Simulation summary

Sb1 Se3 V1 [Pnma] by r²SCAN+rVV10 → site moments (V) 1.83 μB
Cl6 Mg1 Pd1 Rb1 [C2] by r²SCAN+rVV10 → site moments (Pd) 0.54 μB